r2SCAN+D3(BJ) predicts that C8H8Br4 (space group P21/c) (at 1 GPa) has a longest C–neighbour distance in the first coordination sphere of 1.497 Å and a ΔV/V of -6.598 %.